First-principles data

Ge2SeS (space group P21/m) | r²SCAN+rVV10 and r²SCAN | Fröhlich electron-phonon coupling parameter for holes: 0.719 | E_bind of the hole polaron: 22 meV | effective mass of the hole polaron: 1.1 m₀ | average LO phonon energy: 31 meV
LuPrO3 perovskite | r2SCAN | Fröhlich electron-phonon coupling parameter for holes: 4.00 | E_bind of the hole polaron: 251 meV | average LO phonon energy: 59 meV
half-Heusler TiIrAs (space group F-43m) | r2SCAN | Fröhlich electron-phonon coupling parameter for holes: 0.326 | E_bind of the hole polaron: 11 meV | effective mass of the hole polaron: 0.82 m₀ | average LO phonon energy: 34 meV
rhodium phosphate (space group Imma) | r2SCAN | Fröhlich electron-phonon coupling parameter for holes: 1.69 | E_bind of the hole polaron: 151 meV | average LO phonon energy: 88 meV
TiLu2O5 (space group Pnma) | r2SCAN | Fröhlich electron-phonon coupling parameter for holes: 4.32 | E_bind of the hole polaron: 331 meV | average LO phonon energy: 72 meV
Pb2O(CO3) (space group P212121) | r2SCAN | Fröhlich electron-phonon coupling parameter for holes: 7.12 | average LO phonon energy: 36 meV
C14H10O6U (space group C2/m) | r²SCAN+rVV10 and r²SCAN | Fröhlich electron-phonon coupling parameter for holes: 3.01 | E_bind of the hole polaron: 169 meV | average LO phonon energy: 53 meV
alpha-BiSeO3Cl | r2SCAN | Fröhlich electron-phonon coupling parameter for holes: 10.0 | average LO phonon energy: 38 meV